Simulation summary

According to PET-MAD, harmonic, on a structure that the potential relaxed and DFT didn't, NbCuAu3As3 (space group Cm, No. 8) has a ratio of the lowest phonon gap's upper edge to its lower (1 if there is no gap) by a learned potential of 1, a zero-point energy by a learned potential of 24.5 meV per atom and a vibrational entropy at 298 K by a learned potential of 322.4 J/(mol K).

According to a learned potential, harmonic, on a structure that the potential relaxed and DFT didn't, tetragonal Sc$_{3}$S$_{4}$ (space group I4/mmm, #139) has a ratio of the lowest phonon gap's upper edge to its lower (1 if there is no gap) by a learned potential of 1, a zero-point energy by a learned potential of 43.9 meV per atom and a vibrational entropy at 298 K by a learned potential of 174.3 J/(mol K).

At the PET-MAD, harmonic, on a structure that the potential relaxed and DFT didn't level, monoclinic Ag$_{2}$HfGeO$_{5}$ (space group P2$_{1}$/c, #14) shows a ratio of the lowest phonon gap's upper edge to its lower (1 if there is no gap) by a learned potential of 1.27, a zero-point energy by a learned potential of 55.5 meV per atom and a vibrational entropy at 298 K by a learned potential of 249.3 J/(mol K).

At the PET-OMat, harmonic, on a structure that the potential relaxed and DFT didn't level, monoclinic BaNi$_{2}$HfO$_{6}$ (space group C2/m, #12) shows a ratio of the lowest phonon gap's upper edge to its lower (1 if there is no gap) by a learned potential of 1, a zero-point energy by a learned potential of 55.1 meV per atom and a vibrational entropy at 298 K by a learned potential of 228 J/(mol K).

At the PET-MAD, harmonic, on a structure that the potential relaxed and DFT didn't level, SrScRhS4 (space group P21/m) shows a ratio of the lowest phonon gap's upper edge to its lower (1 if there is no gap) by a learned potential of 1, a zero-point energy by a learned potential of 39.9 meV per atom and a vibrational entropy at 298 K by a learned potential of 196.0 J/(mol K).

According to a learned potential, harmonic, on a structure that the potential relaxed and DFT didn't, Hf2(CN2)N2 (space group P-3m1) has a ratio of the lowest phonon gap's upper edge to its lower (1 if there is no gap) by a learned potential of 1.3, a zero-point energy by a learned potential of 92.5 meV per atom and a vibrational entropy at 298 K by a learned potential of 128.1 J/(mol K).

At the a learned potential, harmonic, on a structure that the potential relaxed and DFT didn't level, trigonal LaMnSbO$_{6}$ (space group P312, #149) shows a ratio of the lowest phonon gap's upper edge to its lower (1 if there is no gap) by a learned potential of 1.03, a zero-point energy by a learned potential of 72.2 meV per atom and a vibrational entropy at 298 K by a learned potential of 162.0 J/(mol K).

According to PET-MAD, harmonic, on a structure that the potential relaxed and DFT didn't, monoclinic ScGaO$_{2}$ (space group P2$_{1}$/c, #14) has a ratio of the lowest phonon gap's upper edge to its lower (1 if there is no gap) by a learned potential of 1, a zero-point energy by a learned potential of 60.9 meV per atom and a vibrational entropy at 298 K by a learned potential of 82.8 J/(mol K).

According to PET-MAD, harmonic, on a structure that the potential relaxed and DFT didn't, monoclinic Mo$_{4}$Te$_{3}$ (space group P2$_{1}$/m, #11) has a ratio of the lowest phonon gap's upper edge to its lower (1 if there is no gap) by a learned potential of 1, a zero-point energy by a learned potential of 23.7 meV per atom and a vibrational entropy at 298 K by a learned potential of 284.9 J/(mol K).

At the a learned potential, harmonic, on a structure that the potential relaxed and DFT didn't level, Ca5Al9 (space group R-3m) (element: Al) shows a ratio of the lowest phonon gap's upper edge to its lower (1 if there is no gap) by a learned potential of 1.06, a zero-point energy by a learned potential of 36.4 meV per atom, a vibrational entropy at 298 K by a learned potential of 403 J/(mol K), a mean frequency of Al's vibrations by a learned potential of 214 cm⁻¹ and a root-mean-square displacement of Al along one axis at 298 K by a learned potential of 0.097 Å.

According to a learned potential, harmonic, on a structure that the potential relaxed and DFT didn't, tetragonal Si$_{2}$BP (space group I$\bar{4}$2d, #122) has a ratio of the lowest phonon gap's upper edge to its lower (1 if there is no gap) by a learned potential of 1.3, a zero-point energy by a learned potential of 80.8 meV per atom and a vibrational entropy at 298 K by a learned potential of 56.4 J/(mol K).

According to a learned potential, harmonic, on a structure that the potential relaxed and DFT didn't, monoclinic BaMn$_{2}$O$_{4}$ (space group P2$_{1}$/m, #11) has a ratio of the lowest phonon gap's upper edge to its lower (1 if there is no gap) by a learned potential of 1, a zero-point energy by a learned potential of 61.8 meV per atom and a vibrational entropy at 298 K by a learned potential of 144.9 J/(mol K).

According to PET-OMat, harmonic, on a structure that the potential relaxed and DFT didn't, FeGeS2 (space group C222) has a ratio of the lowest phonon gap's upper edge to its lower (1 if there is no gap) by a learned potential of 1.05, a zero-point energy by a learned potential of 36.1 meV per atom and a vibrational entropy at 298 K by a learned potential of 125.6 J/(mol K).

According to a learned potential, harmonic, on a structure that the potential relaxed and DFT didn't, monoclinic Ba$_{2}$TiOF$_{6}$ (space group Cc, #9) has a ratio of the lowest phonon gap's upper edge to its lower (1 if there is no gap) by a learned potential of 1.02, a zero-point energy by a learned potential of 48.7 meV per atom and a vibrational entropy at 298 K by a learned potential of 269 J/(mol K).

According to a learned potential, harmonic, on a structure that the potential relaxed and DFT didn't, rhombohedral Hf$_{2}$WB$_{6}$ (space group R$\bar{3}$m, #166) has a ratio of the lowest phonon gap's upper edge to its lower (1 if there is no gap) by a learned potential of 2.08, a zero-point energy by a learned potential of 87.1 meV per atom and a vibrational entropy at 298 K by a learned potential of 137.7 J/(mol K).

According to a learned potential, harmonic, on a structure that the potential relaxed and DFT didn't, trigonal BaLuHO$_{2}$ (space group P3$_{2}$21, #154) has a ratio of the lowest phonon gap's upper edge to its lower (1 if there is no gap) by a learned potential of 1.37, a zero-point energy by a learned potential of 67.9 meV per atom and a vibrational entropy at 298 K by a learned potential of 126.5 J/(mol K).